Calculated properties

crystal  space group  functional  remark  result
Al5As2InSb4  P3m1  r2SCAN  -  unit-cell volume 338.3 Å³; number of atoms in the cell 12
Mg5O4Si  R-3m  r2SCAN  -  unit cell volume (hexagonal axes, 30 atoms) 325.2 Å³
Ni7Pt3  Pmm2  PBEsol  -  cell volume V (Z = 1) 119.6 Å³
Ir3La5  P4/ncc  r2SCAN  -  cell volume V (32 atoms) 868.2 Å³
AlIn2N6Sc3  P3m1  PET-MAD-S 1.6 (machine-learned potential)  -  volume of the unit cell (Z = 1) 169.3 Å³; volume per atom 14.10 Å³
AlGaIn2S6  R3  MACE-MPA-0 (machine-learned potential)  -  conventional cell volume (hexagonal axes) 611.1 Å³; number of atoms in the cell 30
LiCo2IO6  R3  SevenNet-0 (machine-learned potential)  doubtful: it relaxed to a cell whose proportions differ from the given one's by over 8%  unit cell volume (hexagonal axes, Z = 3) 331.2 Å³; volume per atom 11.04 Å³
Al2O3  R3m  HSE06  -  volume of the conventional unit cell (hexagonal axes) 135.0 Å³; number of atoms in the cell 15; volume per atom 9.000 Å³
AlB2-type B2Sc  -  r2SCAN  -  unit cell volume 30.15 Å³; number of atoms in the cell 3
MnOs  Pmma  r2SCAN  -  unit-cell volume (4 atoms) 53.84 Å³; volume per atom 13.46 Å³
Ba2Br3Hf2P3  P-6m2  PBEsol  -  unit cell volume (Z = 1) 263.5 Å³
AuCl3  P2_1/c  PET-OMATPES (a learned potential that was trained on r2SCAN), at its own relaxed structure and not DFT's  -  unit cell volume (Z = 4) 440.8 Å³; volume per atom 27.55 Å³